formula  space group  case  theory  result
Na2TlPbCl6  R3  -  r²SCAN+rVV10  hole mass (in the ab plane) 4.0 m_e; hole mass (along c) 14 m_e
BaMg₄Mn₆O₁₅  Im-3m, #229  -  r²SCAN+U  states at the Fermi level per eV per atom of its element (Ba 5d) 0.014; states at the Fermi level per eV per atom of its element (Mn 3d) 0.12; states at the Fermi level per eV per atom of its element (O 2p) 0.053
C₈H₁₆Cl₂O₄Pu  P-1, #2  -  r²SCAN+rVV10  site moments (Pu) 1.62 μB
AlGaV2O8  C2/m  -  DFT-PBEsol  hole mass (harmonic mean over directions) 1.815 m_e; shear modulus (Hill average) 64.16 GPa; Young's modulus (Hill average) 160.8 GPa; highest zone-centre vibration of the computed cell 962.6 cm⁻¹; energy of mixing from GaVO4 and AlVO4 in the Cmcm structure -0.593 meV/atom; Poisson's ratio (Hill average) 0.253
Sc₂NiGa  Fm-3m, #225  -  DFT-r2SCAN  plasma frequency 3.03 eV; rms Fermi velocity 3.07 ×10⁵ m/s; resistivity times mean free path 18.4 ×10⁻¹⁶ Ω m²
PaOI2  R3m  -  r²SCAN+rVV10  exfoliation energy 17.0 meV/Å²; exfoliation energy 56 meV/atom; layer ionisation energy 4.52 eV; layer electron affinity 4.46 eV
MnCrTe₃  R-3, #148  -  r²SCAN + SOC  magnetic anisotropy constant 1.88 MJ/m³; magnetic anisotropy energy 0.76 meV per magnetic atom; magnetic anisotropy field 7.4 T; magnetic hardness parameter 2.42; bound on the energy product 81 kJ/m³; spin magnetisation 0.64 T
(0 1 0) MgZn₂O₃ surface  Cmc2₁, #36  -  DFT-r2SCAN  surface energy 1.23 J/m²
CaSc₂Te₄  P2/m, #10  T = 600 K  r²SCAN+rVV10  lattice thermal conductivity (a) 2.4 W/(m K); lattice thermal conductivity (b) 2.8 W/(m K); lattice thermal conductivity (c) 1.6 W/(m K)
BaCaCO₃F₂  P6₃/mmc, #194  -  DFT-PBEsol  lowest optical phonon at the zone centre (negative if imaginary) 57.01 cm⁻¹; mean electronic relative permittivity 2.889; long-wavelength refractive index (mean over directions) 1.700; birefringence (extraordinary less ordinary index) -0.100
Rb₃MnS₃  P2₁/c, #14  -  r²SCAN+rVV10  net magnetic moment 0.00 μB per atom
RbZrS2F  P21/m  -  r²SCAN+rVV10  vibrational free energy (50 K) 36 meV/atom; vibrational free energy (100 K) 32 meV/atom; vibrational free energy (200 K) 13 meV/atom; vibrational free energy (298 K) -16 meV/atom; vibrational free energy (600 K) -147 meV/atom; vibrational free energy (1000 K) -379 meV/atom
ScNi₅Al₂  I4/mmm, #139  -  DFT-r2SCAN  field gradient Vzz (Sc) -0.33 ×10²¹ V/m²; field gradient's asymmetry (Sc) 0.00; quadrupole coupling size (Sc) 1.76 MHz; highest NQR line (Sc) 0.377 MHz; field gradient Vzz (Al) -0.35 ×10²¹ V/m²; field gradient's asymmetry (Al) 0.00
Sr3Zn2P4  C2/m  -  DFT-r2SCAN  rms displacement along one axis at 0 K (Sr) 0.043 Å; rms displacement along one axis at 0 K (Zn) 0.047 Å; rms displacement along one axis at 0 K (P) 0.052 Å
In₄CuO₇  C2/m, #12  P = 16 GPa  DFT (LDA)  calculated band gap 0.00 eV
Sr2ScAg3  P4/mmm  -  DFT-PBEsol  lowest optical phonon at the zone centre (negative if imaginary) 50.59 cm⁻¹; resistivity from phonons at 300 K (in the basal plane) 22.59 μΩ cm; resistivity from phonons at 300 K (along c) 38.00 μΩ cm; electron-phonon coupling constant λ 0.364; electrons' mean free path at 300 K 5.689 nm